First-principles data

- Sr8Bi5As [I-4]: r2SCAN+rVV10 main component V$_{zz}$ of the EFG tensor at As 4.75 ×10²¹ V/m², quadrupole asymmetry parameter for arsenic 0.00, absolute value of eQV_zz/h at the arsenic nucleus 35.7 MHz, highest ν$_{NQR}$(As) 17.9 MHz
- Pd$_{9}$Sb$_{2}$Te [P4/mmm]: r2SCAN meta-GGA main component V$_{zz}$ of the EFG tensor at Sb -2.48 ×10²¹ V/m², quadrupole asymmetry parameter for antimony 0.00, absolute value of eQV_zz/h at the antimony nucleus 32.5 MHz, highest ν$_{NQR}$(Sb) 9.75 MHz, main component V$_{zz}$ of the EFG tensor at Te -3.80 ×10²¹ V/m², quadrupole asymmetry parameter for tellurium 0.00
- VRhAl$_{2}$ [P4/mmm]: r2SCAN meta-GGA main component V$_{zz}$ of the EFG tensor at V 2.12 ×10²¹ V/m², quadrupole asymmetry parameter for vanadium 0.00, absolute value of eQV_zz/h at the vanadium nucleus 2.67 MHz, highest ν$_{NQR}$(V) 0.572 MHz, main component V$_{zz}$ of the EFG tensor at Rh 3.39 ×10²¹ V/m², quadrupole asymmetry parameter for rhodium 0.00
- Ca$_{3}$EuPt$_{2}$Si$_{6}$ [P6/mmm]: r2SCAN meta-GGA main component V$_{zz}$ of the EFG tensor at Ca 1.55 ×10²¹ V/m², quadrupole asymmetry parameter for calcium 0.43, absolute value of eQV_zz/h at the calcium nucleus 1.52 MHz, highest ν$_{NQR}$(Ca) 0.321 MHz, quadrupole asymmetry parameter for europium 0.00
- Ba$_{3}$MgGa$_{3}$ [P6$_{3}$/mmc]: r2SCAN meta-GGA main component V$_{zz}$ of the EFG tensor at Mg -0.24 ×10²¹ V/m², quadrupole asymmetry parameter for magnesium 0.02, absolute value of eQV_zz/h at the magnesium nucleus 1.14 MHz, highest ν$_{NQR}$(Mg) 0.343 MHz
- CaSn$_{2}$Bi$_{2}$ [R-3m]: r2SCAN+rVV10 main component V$_{zz}$ of the EFG tensor at Ca 0.26 ×10²¹ V/m², quadrupole asymmetry parameter for calcium 0.00, absolute value of eQV_zz/h at the calcium nucleus 0.254 MHz, highest ν$_{NQR}$(Ca) 0.054 MHz, main component V$_{zz}$ of the EFG tensor at Sn -3.38 ×10²¹ V/m², quadrupole asymmetry parameter for tin 0.00
- URu3B2 [P6/mmm]: r2SCAN meta-GGA main component V$_{zz}$ of the EFG tensor at Ru -6.09 ×10²¹ V/m², quadrupole asymmetry parameter for ruthenium 0.96, absolute value of eQV_zz/h at the ruthenium nucleus 67.8 MHz, highest ν$_{NQR}$(Ru) 18.1 MHz, main component V$_{zz}$ of the EFG tensor at B -0.08 ×10²¹ V/m², quadrupole asymmetry parameter for boron 0.00
- Ba2SrCa9 [P4/mmm]: r2SCAN meta-GGA main component V$_{zz}$ of the EFG tensor at Ba 0.18 ×10²¹ V/m², quadrupole asymmetry parameter for barium 0.00, absolute value of eQV_zz/h at the barium nucleus 1.04 MHz, highest ν$_{NQR}$(Ba) 0.518 MHz, main component V$_{zz}$ of the EFG tensor at Sr -0.31 ×10²¹ V/m², quadrupole asymmetry parameter for strontium 0.00
- VW$_{4}$Ir$_{5}$ [P4/mmm]: r2SCAN meta-GGA main component V$_{zz}$ of the EFG tensor at V 1.48 ×10²¹ V/m², quadrupole asymmetry parameter for vanadium 0.34, absolute value of eQV_zz/h at the vanadium nucleus 1.86 MHz, highest ν$_{NQR}$(V) 0.394 MHz
- Mo$_{2}$FeCo$_{3}$ [P6$_{3}$/mmc]: r2SCAN meta-GGA main component V$_{zz}$ of the EFG tensor at Co 3.50 ×10²¹ V/m², quadrupole asymmetry parameter for cobalt 0.93, absolute value of eQV_zz/h at the cobalt nucleus 35.6 MHz, highest ν$_{NQR}$(Co) 6.91 MHz
- LaMgAu4Zn2 [R-3m]: r2SCAN meta-GGA main component V$_{zz}$ of the EFG tensor at La -2.89 ×10²¹ V/m², quadrupole asymmetry parameter for lanthanum 0.00, absolute value of eQV_zz/h at the lanthanum nucleus 14.4 MHz, highest ν$_{NQR}$(La) 3.09 MHz, main component V$_{zz}$ of the EFG tensor at Mg 0.35 ×10²¹ V/m², quadrupole asymmetry parameter for magnesium 0.00
- ZnCm$_{2}$TiO$_{6}$ [P2$_{1}$/c]: r2SCAN meta-GGA main component V$_{zz}$ of the EFG tensor at Zn 0.98 ×10²¹ V/m², quadrupole asymmetry parameter for zinc 0.96, absolute value of eQV_zz/h at the zinc nucleus 2.89 MHz, highest ν$_{NQR}$(Zn) 0.771 MHz, main component V$_{zz}$ of the EFG tensor at Ti 1.10 ×10²¹ V/m², quadrupole asymmetry parameter for titanium 0.89
- MoPd3Cu2 [P4/mmm]: r2SCAN meta-GGA main component V$_{zz}$ of the EFG tensor at Mo -0.01 ×10²¹ V/m², main component V$_{zz}$ of the EFG tensor at Cu 0.24 ×10²¹ V/m², quadrupole asymmetry parameter for copper 0.00, absolute value of eQV_zz/h at the copper nucleus 1.27 MHz, highest ν$_{NQR}$(Cu) 0.636 MHz
- La$_{2}$PdIn [P4/mmm]: r2SCAN meta-GGA main component V$_{zz}$ of the EFG tensor at La -0.90 ×10²¹ V/m², quadrupole asymmetry parameter for lanthanum 0.00, absolute value of eQV_zz/h at the lanthanum nucleus 4.46 MHz, highest ν$_{NQR}$(La) 0.956 MHz, main component V$_{zz}$ of the EFG tensor at Pd 1.24 ×10²¹ V/m², quadrupole asymmetry parameter for palladium 0.00
- Au$_{8}$InSb$_{2}$ [P-1]: r2SCAN meta-GGA main component V$_{zz}$ of the EFG tensor at In -14.8 ×10²¹ V/m², quadrupole asymmetry parameter for indium 0.92, absolute value of eQV_zz/h at the indium nucleus 276 MHz, highest ν$_{NQR}$(In) 42.6 MHz, main component V$_{zz}$ of the EFG tensor at Sb -7.22 ×10²¹ V/m², quadrupole asymmetry parameter for antimony 0.30
- KSrIrH6 [F-43m]: r2SCAN meta-GGA main component V$_{zz}$ of the EFG tensor at K 0.00 ×10²¹ V/m², main component V$_{zz}$ of the EFG tensor at Sr 0.00 ×10²¹ V/m², main component V$_{zz}$ of the EFG tensor at Ir 0.00 ×10²¹ V/m², main component V$_{zz}$ of the EFG tensor at H 1.16 ×10²¹ V/m², quadrupole asymmetry parameter for hydrogen 0.07, absolute value of eQV_zz/h at the hydrogen nucleus 0.080 MHz